First-principles data

Hf$_{Y}$-Ge$_{Y}$ in cubic yttria in Ia$\bar{3}$ was studied in HSE06 (remark: some electrons of Ge_Y(-3) may be the host's own), where its binding energy E$_{b}$ for Fermi energy at the conduction band edge (isolated defects minus complex) equals 0.46 eV.
tetragonal Hf$_{4}$AlP(100) in I422 (9.8-Å-thick slab) was studied in MS1, where its work function equals 3.14 eV.